r²SCAN run on Sc4HfNi5 in P4/mmm finished: resistivity times mean free path along worst axis = 10.8 ×10⁻¹⁶ Ω m²
r²SCAN run on La3Pd4Ge2 in C2/m, #12 finished: resistivity times mean free path along worst axis = 46.9 ×10⁻¹⁶ Ω m²
r²SCAN run on Hf3Co2Ir in P4/mmm, #123 finished: resistivity times mean free path along worst axis = 24.3 ×10⁻¹⁶ Ω m², spin polarisation of current = 33 %
r²SCAN+rVV10 run on La2Y3Se4 in Immm, #71 finished: resistivity times mean free path along worst axis = 30.5 ×10⁻¹⁶ Ω m², spin polarisation of current = -26 %
r²SCAN run on Ni8Al2Sb in C2/m, #12 finished: resistivity times mean free path along worst axis = 11.4 ×10⁻¹⁶ Ω m²
r²SCAN run on YMgInGe2 in P3m1 finished: resistivity times mean free path along worst axis = 134 ×10⁻¹⁶ Ω m²
r²SCAN run on La2NiGa3 in Fmmm finished: resistivity times mean free path along worst axis = 19.5 ×10⁻¹⁶ Ω m²
r²SCAN run on CaLaAl2 in Amm2, #38 finished: resistivity times mean free path along worst axis = 28.3 ×10⁻¹⁶ Ω m²
r²SCAN run on Cu5Au3Zn3 in Cm, #8 finished: resistivity times mean free path along worst axis = 15.7 ×10⁻¹⁶ Ω m²
r²SCAN run on LuCu2 in Imma, #74 finished: resistivity times mean free path along worst axis = 15.3 ×10⁻¹⁶ Ω m²
r²SCAN run on Y3Au2Al4 in C2/m, #12 finished: resistivity times mean free path along worst axis = 38.7 ×10⁻¹⁶ Ω m²
r²SCAN run on La6PtIn3 in Pnnm, #58 finished: resistivity times mean free path along worst axis = 40.5 ×10⁻¹⁶ Ω m²
r²SCAN run on Fe13Ir3 in Amm2 finished: resistivity times mean free path along worst axis = 16.4 ×10⁻¹⁶ Ω m², spin polarisation of current = 37 %
r²SCAN run on Ir2AuZn8 in Cmmm, #65 finished: resistivity times mean free path along worst axis = 19.6 ×10⁻¹⁶ Ω m²
r²SCAN run on TiPt6Zn5 in C2/m, #12 finished: resistivity times mean free path along worst axis = 25.0 ×10⁻¹⁶ Ω m²
r²SCAN run on La3Ga4Cl in I4/mcm, #140 finished: resistivity times mean free path along worst axis = 38.4 ×10⁻¹⁶ Ω m²